GaLuO3 (space group Pm-3m) / vdW-DF-C09 / hole effective mass (harmonic mean over directions) 0.768 m₀ / G_VRH 106.5 GPa / Young's modulus (Voigt–Reuss–Hill average) 271.0 GPa / c11 361.0 GPa / c12 116.0 GPa
C24H56BiI9N4 (space group P-1) / HLE16 (remark: doubtful: the cell may not be fully relaxed) / hole effective mass (harmonic mean over directions) 4.585 m₀
MgGeN2 (space group Cm) / r2SCAN meta-GGA (remark: doubtful) / hole effective mass (harmonic mean over directions) 1.372 m₀
AgAlTe2 (space group P-4m2) / rVV10 / hole effective mass (harmonic mean over directions) 0.141 m₀ / G_VRH 14.33 GPa / Young's modulus (Voigt–Reuss–Hill average) 38.76 GPa / c11 68.97 GPa / c12 23.97 GPa
CsMgAuS2 (space group Cmme) / r2SCAN meta-GGA (remark: doubtful) / hole effective mass (harmonic mean over directions) 0.510 m₀
F6InSb (space group R-3) / DFT (PBEsol) (remark: doubtful) / hole effective mass (harmonic mean over directions) 1.303 m₀
As2BiO8Sc (space group Pnc2) / DFT (PBEsol) / hole effective mass (harmonic mean over directions) 0.932 m₀ / G_VRH 49.28 GPa / Young's modulus (Voigt–Reuss–Hill average) 132.1 GPa / ω_max(Γ) of the simulation cell 813.0 cm^-1 / BiAsO4–ScAsO4 mixing energy (Pbcn endmembers as reference) 26.15 meV/atom / Poisson's ratio νH in the Hill approximation 0.340
Br4Cs2I2Te (space group C2/m) / v2-sregTM / hole effective mass (harmonic mean over directions) 1.171 m₀
Al4BSb5 (space group I-4m2) / LAK / hole effective mass (harmonic mean over directions) 0.183 m₀
CaFO (space group C2/m) / DFT-LDA (remark: doubtful) / hole effective mass (harmonic mean over directions) 7.222 m₀
ordered Mg0.25Zn0.75O (space group Pmc21) / r2SCAN meta-GGA / hole effective mass (harmonic mean over directions) 0.877 m₀
C18H12N4 (space group P-1), at 2 GPa / rVV10 / hole effective mass (harmonic mean over directions) 0.533 m₀
BGa2N3 (space group Imm2), at 7.5 GPa / r2SCAN meta-GGA / hole effective mass (harmonic mean over directions) 0.500 m₀
AgAs4Ba3Li3Sr (space group Cm) / r2SCAN meta-GGA / hole effective mass (harmonic mean over directions) 0.278 m₀ / G_VRH 30.69 GPa / Young's modulus (Voigt–Reuss–Hill average) 74.06 GPa / ω_max(Γ) of the simulation cell 367.2 cm^-1 / Ba4Li3AgAs4–Sr4Li3AgAs4 mixing energy (Imm2 endmembers as reference) 5.994 meV/atom / Poisson's ratio νH in the Hill approximation 0.207
CsTlNiSe2 (space group Imm2) / r2SCAN meta-GGA (remark: doubtful) / hole effective mass (harmonic mean over directions) 1.656 m₀
AgInMg2Te4 (space group I-42m) / r2SCAN meta-GGA / hole effective mass (harmonic mean over directions) 0.336 m₀
PtSe6SnTi (space group Cm) / r2SCAN meta-GGA / hole effective mass (harmonic mean over directions) 0.444 m₀
CdO4Sc2 (space group R3m) / vdW-DF-cx+U / hole effective mass (harmonic mean over directions) 1.477 m₀
Al4NP3 (space group P3m1) / r2SCAN meta-GGA / hole effective mass (harmonic mean over directions) 0.462 m₀
ordered Ga0.2In0.6Al0.2N (space group Imm2) / mTASK / hole effective mass (harmonic mean over directions) 0.323 m₀
In2Te5(I) (space group Cc) / rVV10 (remark: doubtful) / hole effective mass (harmonic mean over directions) 0.935 m₀
ordered CdS0.25Se0.5Te0.25 (space group I-42m) / SCAN+rVV10 / hole effective mass (harmonic mean over directions) 0.237 m₀
N2Si (space group Pa-3), -2.4% biaxial strain in the (001) plane / SCAN+rVV10 / hole effective mass (harmonic mean over directions) 0.714 m₀ / elastic strain energy 25.72 meV/atom / mean biaxial stress (tension positive) -23.75 GPa
B2C8HgN8 (space group P-3m1) / optPBE-vdW (remark: doubtful) / hole effective mass (harmonic mean over directions) 3.438 m₀